TlPt₂S₃ (P-3m1), free holes by r²SCAN + SOC (remark: The undoped crystal's own electrons and holes change the coefficient by 10 μV/K or more up to 10¹⁹ per cm³ at 900 K, and the second set's often at heavier doping and lower temperature too. Those values hang on the gap, and on giving electrons and holes the same relaxation time. r2SCAN usually makes a gap too narrow. HSE06 gives these bands a gap of 1.51 eV) → absolute Seebeck coefficient S(T = 900 K) at doping level N = 1e+18 cm⁻³ 227 μV K⁻¹, absolute Seebeck coefficient S(T = 900 K) at doping level N = 1e+19 cm⁻³ 531 μV K⁻¹, absolute Seebeck coefficient S(T = 900 K) at doping level N = 1e+20 cm⁻³ 347 μV K⁻¹, absolute Seebeck coefficient S(T = 900 K) at doping level N = 1e+21 cm⁻³ 155 μV K⁻¹
KRh₂As₂ (I4/mmm) by r²SCAN → ε_1 at 633 nm 9.8, imaginary part of the dielectric function at 633 nm 8.4
MgZr₃N₄ (Pm-3m) by r²SCAN, for its lowest face → specific surface energy 1.51 J/m^2, work function 2.23 eV
PdGa₅ (P-62m) by r²SCAN+D3(BJ)-ATM (remark: doubtful) → density of states within about 0.2 eV of the Fermi energy 0.334 states/eV per atom
NiSi on Si(001), with segregated H by r²SCAN with HSE06 band edges (remark: this method failed its lab check) → E_c − E_F at the interface 0.60 eV, E_F − E_v at the interface 0.52 eV
FrK₃Te₂ (Pmc2₁) by r²SCAN+rVV10 → Bader partial charge averaged over Fr sites 0.70 e, Bader partial charge averaged over K sites 0.77 e, Bader partial charge averaged over Te sites -1.51 e
ScZrH6 (Pm-3) by r²SCAN → crystallographic density D_x 4.23 g/cm^3, decomposition energy (negative if stable) 71 meV per atom, cohesion energy 3.43 eV atom⁻¹, total density of states (TDOS) at E_F 0.19 per eV per atom
In7AlSb8 (F-43m) by r²SCAN+rVV10 → calculated VBM–CBM gap 0.34 eV
Ca₂CuRh₃O₈ (Cm), T = 600 K by r²SCAN → 50% thermal conductivity accumulation frequency at 100 nm grain size 73 1/cm, 90% thermal conductivity accumulation frequency at 100 nm grain size 217 1/cm
ordered Ba₀.₈Ca₀.₂ZrO₃ (I-42m) by r²SCAN → crystallographic density D_x 5.88 g/cm^3
CoNb2O6 (Pbcn) by r²SCANh → μ_spin(Co) 2.60 μB
cadmium diarsenide (I4₁22), substitutional Sn on the As site (Sn_As) by r²SCAN+rVV10 with HSE06 band edges (remark: further charges may be stable) → (0/-1) level relative to the valence band maximum 0.24 eV, (0/-1) level's depth below the conduction band minimum 0.69 eV